BaFeRhAs2 (space group I-4m2)
functional: r²SCAN
enthalpy of formation: -0.8 eV/atom

Ga$_{2}$Y$_{3}$As$_{2}$ (space group R$\bar{3}$m, No. 166)
functional: r²SCAN
net spin moment: 0.0 Bohr magnetons per atom

NaH2PO4 (space group Cc)
functional: HSE06
calculated band gap E$_{g}$: 7.6 eV

BAlSb2 (space group P-4m2)
functional: PBEsol
V/N: 23 Å3/atom

rock-salt hafnium monocarbide, at a pressure of 16 GPa
functional: LDA
remark: without LO-TO splitting
highest optical phonon frequency at Γ: 510 cm⁻¹

Th$_{2}$Ac$_{2}$O$_{6}$Te (space group I4/mmm, No. 139)
functional: r²SCAN
separation ΔE between the top valence band and the next lower band at the hole band edge: 1.35 eV
smallest splitting between the lowest and next conduction bands near the conduction band minimum: 0.44 eV
minimum energy spacing between the highest and second-highest valence bands near the band edge: 0.00 eV
energy of the lowest opposite-spin conduction state above the conduction band minimum: 0.00 eV
energy separation between the VBM and the opposite-spin valence band edge: 0.00 eV

SiP2 (space group Pbam), sheet, 3 layers
functional: HSE06
surface ionisation energy: 5.5 eV

NaN3 (space group R-3m)
functional: PBEsol
lowest zone-centre optic mode frequency (negative when imaginary): 126.6 cm⁻¹
mean electronic dielectric constant ε$_{∞}$: 2.347
static refractive index n(0) averaged over directions: 1.532
birefringence (n$_{e}$ − n$_{o}$): 0.430
experiment: electronic permittivity 2.2, refractive index 1.52 (along c), size of the birefringence 0.36 (at 589 nm)

CoMnSi (space group P$\bar{6}$2m, No. 189)
functional: r²SCAN
mass per unit volume: 6.56 g cm⁻³
atomization energy per atom: 4.65 eV/atom
DOS at E$_{F}$: 0.484 per eV per atom

PtK$_{2}$As$_{2}$ (space group Pbca, No. 61)
functional: r²SCAN
enthalpy of formation: -0.6 eV/atom

MoTiN (space group R3m, No. 160)
functional: PET-OMat-S (machine-learned potential)
c$_{11}$: 344.3 GPa
c$_{12}$: 125.0 GPa
c$_{13}$: 165.6 GPa
c$_{33}$: 340.7 GPa
c$_{44}$: -30.09 GPa

NbHfCN (space group P3m1, No. 156)
functional: PBEsol
ρ(300 K): 24 μΩ·cm